Calculations on zirconium diarsenide (ZrAs2) (P4/nmm) with r2SCAN, harmonic yield a ratio of the frequencies just above and just below the lowest phonon gap in r2SCAN (1 for a gapless spectrum) of 1, a zero-point energy (r2SCAN) of 30.2 meV/atom and a r2SCAN phonon entropy S_ph(298 K) of 98.4 J/(mol K).

Calculations on IrSbS (Pca21) (element: Sb) with r2SCAN, harmonic yield a ratio of the frequencies just above and just below the lowest phonon gap in r2SCAN (1 for a gapless spectrum) of 1.08, a zero-point energy (r2SCAN) of 39.6 meV/atom, a r2SCAN phonon entropy S_ph(298 K) of 84.3 J/(mol K), a r2SCAN Sb-projected mean phonon frequency ⟨ω⟩ of 178 cm^-1, a r²SCAN average force constant of antimony of 252 N/m and a r2SCAN rms vibrational amplitude of Sb per Cartesian direction at 0 K of 0.03 Å.

With r2SCAN+rVV10, harmonic, we obtain for KOH·2H2O (I4mm) a ratio of the frequencies just above and just below the lowest phonon gap in r2SCAN (1 for a gapless spectrum) of 1.32, a zero-point energy (r2SCAN) of 195.3 meV/atom, a r2SCAN phonon entropy S_ph(298 K) of 150.3 J/(mol K) and an isochoric heat capacity at 298 K from r2SCAN harmonic lattice dynamics of 113.4 J/(mol K). Experiment gives KOH(H2O)2 (phase not stated) a standard entropy of 151 J/(mol K).

With r2SCAN, harmonic, we obtain for lithium metatitanate (Li2TiO3) (Imm2) a ratio of the frequencies just above and just below the lowest phonon gap in r2SCAN (1 for a gapless spectrum) of 1, a zero-point energy (r2SCAN) of 74.2 meV/atom and a r2SCAN phonon entropy S_ph(298 K) of 87.6 J/(mol K). In experiments on Li2TiO3 (C2/c), the standard entropy is 92.05 J/(mol K) (298 K).

Calculations on TaNiB2 (Pnma) (element: Ni) with r2SCAN, harmonic yield a ratio of the frequencies just above and just below the lowest phonon gap in r2SCAN (1 for a gapless spectrum) of 1.05, a zero-point energy (r2SCAN) of 74.4 meV/atom, a r2SCAN phonon entropy S_ph(298 K) of 70.0 J/(mol K), a r2SCAN Ni-projected mean phonon frequency ⟨ω⟩ of 248 cm^-1, a r²SCAN average force constant of nickel of 238 N/m and a r2SCAN rms vibrational amplitude of Ni per Cartesian direction at 0 K of 0.0358 Å.

With r2SCAN, harmonic, we obtain for NaLuF4 (I41/amd) a ratio of the frequencies just above and just below the lowest phonon gap in r2SCAN (1 for a gapless spectrum) of 1, a zero-point energy (r2SCAN) of 46.9 meV/atom, a r2SCAN phonon entropy S_ph(298 K) of 148.8 J/(mol K) and an isochoric heat capacity at 298 K from r2SCAN harmonic lattice dynamics of 130.2 J/(mol K).

With r2SCAN+rVV10, harmonic, we obtain for zinc(II) hydroxide (Zn(OH)2) (P21) a ratio of the frequencies just above and just below the lowest phonon gap in r2SCAN (1 for a gapless spectrum) of 1.39, a zero-point energy (r2SCAN) of 162.2 meV/atom and a r2SCAN phonon entropy S_ph(298 K) of 73.5 J/(mol K). Measurements on Zn(OH)2 (P212121) find a standard entropy of 81.2 J/(mol K) (single crystal, 298 K).

With r2SCAN+rVV10, harmonic, we obtain for NaSnP (R3m) a ratio of the frequencies just above and just below the lowest phonon gap in r2SCAN (1 for a gapless spectrum) of 1.38, a zero-point energy (r2SCAN) of 30.3 meV/atom, a r2SCAN phonon entropy S_ph(298 K) of 109.2 J/(mol K) and an isochoric heat capacity at 298 K from r2SCAN harmonic lattice dynamics of 70.2 J/(mol K).

With r2SCAN, harmonic, we obtain for Ac2PI (R-3m) a ratio of the frequencies just above and just below the lowest phonon gap in r2SCAN (1 for a gapless spectrum) of 2.09, a zero-point energy (r2SCAN) of 22.1 meV/atom, a r2SCAN phonon entropy S_ph(298 K) of 178.0 J/(mol K) and an isochoric heat capacity at 298 K from r2SCAN harmonic lattice dynamics of 96.0 J/(mol K).

With harmonic phonons (r2SCAN+rVV10, with PBEsol's Born charges), we obtain for gadolinium oxychloride (GdOCl) (R-3m) a ratio of the frequencies just above and just below the lowest phonon gap in r2SCAN (1 for a gapless spectrum) of 1.19, a zero-point energy (r2SCAN) of 45.5 meV/atom, a r2SCAN phonon entropy S_ph(298 K) of 80.7 J/(mol K) and an isochoric heat capacity at 298 K from r2SCAN harmonic lattice dynamics of 65.1 J/(mol K).

Calculations on Sr2BeN2 (I4/mmm) with r2SCAN, harmonic yield a ratio of the frequencies just above and just below the lowest phonon gap in r2SCAN (1 for a gapless spectrum) of 1.39, a zero-point energy (r2SCAN) of 63.5 meV/atom and a r2SCAN phonon entropy S_ph(298 K) of 118.5 J/(mol K).

Calculations on rhombohedral perovskite lanthanum gallate (LaGaO3) with r2SCAN, harmonic yield a ratio of the frequencies just above and just below the lowest phonon gap in r2SCAN (1 for a gapless spectrum) of 1, a zero-point energy (r2SCAN) of 58.2 meV/atom, a r2SCAN phonon entropy S_ph(298 K) of 110.0 J/(mol K) and an isochoric heat capacity at 298 K from r2SCAN harmonic lattice dynamics of 100.5 J/(mol K).

With r2SCAN+rVV10, harmonic, we obtain for RbK(IO3)2 (R3) a ratio of the frequencies just above and just below the lowest phonon gap in r2SCAN (1 for a gapless spectrum) of 1.61, a zero-point energy (r2SCAN) of 53.6 meV/atom and a r2SCAN phonon entropy S_ph(298 K) of 299 J/(mol K).

With r2SCAN, harmonic, we obtain for Sr2GaSbO6 (R-3) a ratio of the frequencies just above and just below the lowest phonon gap in r2SCAN (1 for a gapless spectrum) of 1.09, a zero-point energy (r2SCAN) of 59.4 meV/atom, a r2SCAN phonon entropy S_ph(298 K) of 219 J/(mol K) and an isochoric heat capacity at 298 K from r2SCAN harmonic lattice dynamics of 200 J/(mol K).

Calculations on monoclinic cupric fluoride (CuF2) with harmonic phonons (r2SCAN, with PBEsol's Born charges) yield a ratio of the frequencies just above and just below the lowest phonon gap in r2SCAN (1 for a gapless spectrum) of 1, a zero-point energy (r2SCAN) of 50.2 meV/atom, a r2SCAN phonon entropy S_ph(298 K) of 73.5 J/(mol K) and an isochoric heat capacity at 298 K from r2SCAN harmonic lattice dynamics of 63.6 J/(mol K). Experimentally, it has a standard entropy of 77.4 J/(mol K) (monoclinic, 298 K) and a heat capacity of 66 J/(mol K).

With r2SCAN, harmonic, we obtain for Co2TiGa (Fm-3m) a ratio of the frequencies just above and just below the lowest phonon gap in r2SCAN (1 for a gapless spectrum) of 1.03, a zero-point energy (r2SCAN) of 40.5 meV/atom and a r2SCAN phonon entropy S_ph(298 K) of 103.6 J/(mol K).